First-principles data

r²SCAN predicts that Nb₂MoSe [P4₂/nbc] has a formation energy of -0.2 eV/atom.
r²SCAN gives LiCu₂Mn₆Te₉ [Imm2] a formation energy of -0.5 eV/atom.
r2SCAN+U+rVV10 gives Rb2CoBr2F2 [C2/m] an electron mass (along b) of 36 m_e.
r2SCAN+rVV10 gives amorphous Si95Ba5 oxide (remark: a learned potential made the glass) a harmonic heat capacity (500 K) of 0.893 J/(g K) and a harmonic heat capacity (600 K) of 0.952 J/(g K).